mercury telluride (F-43m); LDA; TO phonon at Γ: 116 cm⁻¹ [lab value: zone-centre TO phonon 14.6 meV (zincblende, 4 K)]
calcium tungstate (I4_1/a); r²SCAN+D3 (remark: the highest polar mode's); TO phonon at Γ: 797 cm⁻¹